Computed values

r²SCAN predicts that Ag<sub>2</sub>AuF<sub>3</sub> (C2/m) (remark: has imaginary modes) has a most imaginary phonon frequency of -71 cm-1.
r²SCAN gives CaAgSeF (P4/nmm) (remark: has imaginary modes) a most imaginary phonon frequency of -14 cm-1, an ω<sub>max</sub> of 412 cm-1 and a highest zone-center longitudinal optical phonon frequency of 412 cm-1.